With r²SCAN, we obtain for FrPbF5 (#74) a volume of the conventional unit cell (28 atoms) of 635.3 Å³. Calculations on La5LuIn2N2 (#139) with SevenNet-0 (machine-learned potential) yield a volume of the conventional unit cell of 520.7 Å³, a number of atoms in the cell of 20 and a volume per atom of 26.04 Å³. With r²SCAN, we obtain for Ba3MgPtO6 (#167) a volume of the conventional unit cell (hexagonal axes) of 1014 Å³ and a number of formula units Z of 6. Calculations on InGaN2 (#8) with PET-MAD-S 1.6 (machine-learned potential) yield a volume of the conventional unit cell (16 atoms) of 213.9 Å³ and a volume per atom of 13.37 Å³. With r2SCAN+rVV10, we obtain for Sc3TiRh4AsTe3 (#23) a volume of the conventional unit cell (24 atoms) of 467.3 Å³. Calculations on YCuPb (P63mc) with r²SCAN yield a volume of the conventional unit cell of 134.3 Å³ and a number of atoms in the cell of 6. Calculations on YLu3S4Te2 (#5) with r²SCAN yield a volume of the conventional unit cell of 575.0 Å³ and a number of formula units Z of 2. Calculations on Y5Pd4Pt (#123) with r²SCAN yield a volume of the conventional unit cell of 213.4 Å³, a number of formula units Z of 1 and a volume per atom of 21.34 Å³.